Calculated properties

## KC3O4N3 (space group C2/m), interstitial H, in equilibrium with the phases into which the crystal would decompose
r2SCAN with HSE06 band edges results
formation energy in the +1 charge state with the Fermi level at the valence band maximum: 0.08 eV
formation energy in the 0 charge state with the Fermi level at the valence band maximum: 0.65 eV
formation energy in the -1 charge state with the Fermi level at the valence band maximum: 2.86 eV